DFT results

crystal & space group & system & theory & remark & result \\
\hline
Ti3SbTe6 & R-3 & on the lattice of Ti3VTe6 & r2SCAN+rVV10 & - & density of states within about 0.2 eV of the Fermi energy 0.684 states/eV per atom \\
RuZr$_4$ & I4/m & - & HSE06 hybrid DFT & - & density of states within about 0.2 eV of the Fermi energy 0.880 states/eV per atom \\
HfPt3 & Pm-3m & on the lattice of CrPt3 & r2SCAN+SOC & - & density of states within about 0.2 eV of the Fermi energy 0.053 states/eV per atom \\
(101)-oriented Cu$_2$PSe$_4$ surface & I$\bar{4}$2m & 9.7 Å film & MS-B86bl & - & density of states within about 0.2 eV of the Fermi energy 0.785 states/eV per atom \\
Zn$_5$Hg & P$\bar{6}$2m & - & vdW-DF-cx & - & density of states within about 0.2 eV of the Fermi energy 0.292 states/eV per atom \\
PdSrAs & P$\bar{6}$m2 & on the lattice of BaPdAs & LAK & - & density of states within about 0.2 eV of the Fermi energy 0.471 states/eV per atom; average Fermi velocity 6.053 10⁵ m/s \\
PtCu & P4mm & - & HSE06 hybrid DFT & - & density of states within about 0.2 eV of the Fermi energy 0.402 states/eV per atom \\
Mn5Pt4Au & P4/mmm & - & HLE17 & not the ground state & density of states within about 0.2 eV of the Fermi energy 0.419 states/eV per atom; largest single-site spin moment (m$_{max}$) 4.290 μ_B \\